Calculated properties

| crystal | space group | case | functional | remark | result | expt. |
|---|---|---|---|---|---|---|
| AlB6O18Sr6Y | R-3, no. 148 | - | an estimate of Ce³⁺'s light (r2SCAN+U ΔSCF and a learned potential's force constants) | - | Ce(III) luminescence Stokes shift (est.) 0.15 eV; estimated bandwidth of each component of the Ce³⁺ emission doublet at room temperature 168 meV | - |
| As3SbSe6 | P2_1/m, no. 11 | - | r2SCAN + spin-orbit coupling | The undoped crystal's own electrons and holes change the coefficient by 10 μV/K or more up to 10¹⁸ per cm³ at 600 K and up to 10¹⁹ at 900 K, and the second set's often at heavier doping and lower temperature too. Those values, of which some even have their sign reversed, hang on the gap, and on giving electrons and holes the same relaxation time. r2SCAN usually makes a gap too narrow. HSE06 gives these bands a gap of 0.91 eV | undoped thermopower at room temperature with ∇T along the direction of best electrical conduction -510 uV/K; undoped thermopower at 600 K with ∇T along the direction of best electrical conduction -302 uV/K; undoped thermopower at 900 K with ∇T along the direction of best electrical conduction -225 uV/K; undoped Seebeck coefficient along the second-best conducting direction at room temperature -393 uV/K; undoped Seebeck coefficient along the second-best conducting direction at 600 K -219 uV/K; undoped Seebeck coefficient along the second-best conducting direction at 900 K -140 uV/K | - |
| Mo2NbTa3 | I4/mmm, no. 139 | +1% biaxial strain in the (001) plane | r2SCAN | - | cell length a 4.634 angstrom; c-axis length 19.31 angstrom; volumetric mass density 13.26 g cm⁻³; average nearest-neighbor distance 2.810 angstrom; distance from niobium to the closest atom in its first coordination shell 2.827 angstrom; maximum first-shell Nb–neighbour separation r_max 2.834 angstrom | - |
| Er3K4O8Sc | R-3m, no. 166 | vacant O site, site 18h at 0.16 0.84 0.56, in the growth that favours it most | r2SCAN with HSE06 band edges | further charges may be stable | midgap formation energy 0.93 eV | - |
| β-Al1.5In0.25Ga0.25O3/β-AlxIn1−xGaO3 (x = 0.75) heterostructure on β-Al0.75In0.25GaO3(010) | - | - | a dielectric-dependent hybrid + spin-orbit coupling | - | band offset CBM(β-Al0.75In0.25GaO3) − CBM(β-Al1.5In0.25Ga0.25O3) -0.461 eV; computed bandgap of β-Al1.5In0.25Ga0.25O3 6.189 eV; computed bandgap of β-Al0.75In0.25GaO3 5.548 eV | - |
| A15 trimolybdenum silicide | Pm-3n, no. 223 | - | AM05 | - | cell length a 4.853 angstrom | a = 4.888 Å (A15) |
| Ce3Ga3Ge2O10S3 | P-62c, no. 190 | - | vdW-DF-cx | - | V/N 15.4 Å³/atom | - |
| Mg3N4U | I4/mmm, no. 139 | - | r2SCAN | - | r2SCAN gap without SOC 1.28 eV | - |